{"compound": "CdSrSSe", "space_group": "R3m, no. 160", "method": "GGA-PBEsol", "effective mass of electrons [m_0]": 0.15}
{"compound": "WY3O7", "space_group": "C222_1, no. 20", "system": "(110) face, terminated by a half layer of O, with 2 O and Y beneath, from the bulk band edges", "method": "r²SCAN+U", "surface electron affinity χ [eV]": 3.29}